* SiH4 (I-43m): r2SCAN+rVV10 unit cell volume 127.8 Å³, number of formula units Z 2, volume per atom 12.78 Å³
* LiHg2TlSe2S2 (C2): r²SCAN unit cell volume (16 atoms) 425.3 Å³
* CsCdInBr2Cl4 (C2): TM unit cell volume (18 atoms) 624.7 Å³
* MgZn3Si4N8 (P1): PBE+D3(BJ) unit cell volume 167.3 Å³, number of atoms in the cell 16
* Sr5Ga6O14 (P21/c): r²SCAN unit cell volume 727.0 Å³, number of atoms in the cell 50
* Pr3SbO3 (C2/m): r2SCAN+rVV10 unit cell volume (Z = 4) 598.9 Å³
* Cu3Al4AsS6 (R3): r²SCAN unit cell volume (hexagonal axes) 796.3 Å³, number of formula units Z 3, volume per atom 18.96 Å³
* Co3AgCu2Au2 (R3m): EAM (force field) unit cell volume (hexagonal axes) 322.6 Å³, number of atoms in the cell 24, volume per atom 13.44 Å³
* Sr3Ga2O6 (R-3): r²SCAN unit cell volume (hexagonal axes, Z = 9) 1604 Å³
* K4CrAgAs2 (Pmma): r2SCAN+rVV10 unit cell volume (16 atoms) 468.5 Å³
* Ba2ScZrO6 (Fm-3m): TM unit cell volume (40 atoms) 592.4 Å³
* ThW6S8 (R-3): r²SCAN unit cell volume (hexagonal axes) 827.6 Å³, number of atoms in the cell 45
* Ga3AlN2P2 (Cmm2): PBEsol unit cell volume 243.5 Å³, number of atoms in the cell 16, volume per atom 15.22 Å³
* YScPd (P-62m): r²SCAN unit cell volume (9 atoms) 207.5 Å³
* CoPdNi2Ge4 (Pm): MACE-MPA-0 (machine-learned potential) unit cell volume (Z = 1) 114.3 Å³, volume per atom 14.28 Å³
* rocksalt cadmium sulfide: MACE-MPA-0 (machine-learned potential) unit cell volume 166.9 Å³, number of formula units Z 4